Calculated properties

1. Sc4Rh2PtIn (R-3m): r2SCAN field gradient Vzz (Rh) -0.67 ×10²¹ V/m², field gradient's asymmetry (Rh) 0.00, field gradient Vzz (In) -0.94 ×10²¹ V/m², field gradient's asymmetry (In) 0.00, quadrupole coupling size (In) 17.6 MHz, highest NQR line (In) 2.93 MHz
2. LaAgTa2O7 (I-4m2): r2SCAN field gradient Vzz (Ta) -10.5 ×10²¹ V/m², field gradient's asymmetry (Ta) 0.06, quadrupole coupling size (Ta) 807 MHz, highest NQR line (Ta) 173 MHz
3. Ba2YV2F11 (P32): r2SCAN+U field gradient Vzz (Y) -10.3 ×10²¹ V/m², field gradient's asymmetry (Y) 0.32
4. Y3NTe3 (Pnma): r2SCAN+rVV10 field gradient Vzz (N) -1.37 ×10²¹ V/m², field gradient's asymmetry (N) 0.45, quadrupole coupling size (N) 0.677 MHz, highest NQR line (N) 0.583 MHz